DFT results

GW (G0W0@r2SCAN) gives 2H-cuprous ferrite (P6_3/mmc) a Z factor at the valence band edge of 0.65 and a CBM quasiparticle weight Z of 0.60.
GW (G0W0@r2SCAN) gives CuSnF6 (copper tin fluoride) (P-1) a Z factor at the valence band edge of 0.70 and a CBM quasiparticle weight Z of 0.69.
GW (G0W0@r2SCAN) predicts that SrNi4O8 (strontium nickel oxide) (R-3m) has a Z factor at the valence band edge of 0.55 and a CBM quasiparticle weight Z of 0.66.
GW (G0W0@r2SCAN) gives La4Cu4O4Se3S (P4mm) a Z factor at the valence band edge of 0.74 and a CBM quasiparticle weight Z of 0.80.
GW (G0W0@r2SCAN) predicts that Cu6TaVSe8 (copper tantalum vanadium selenide) (P-4m2) has a Z factor at the valence band edge of 0.72, a CBM quasiparticle weight Z of 0.68 and a calculated E_g (with SOC) of 1.63 eV.
GW (G0W0@r2SCAN) gives MgCd2O3 (Cmc21) a Z factor at the valence band edge of 0.73, a CBM quasiparticle weight Z of 0.81, a calculated E_g (with SOC) of 2.54 eV and a calculated smallest direct gap including spin–orbit coupling (SOC) of 2.54 eV.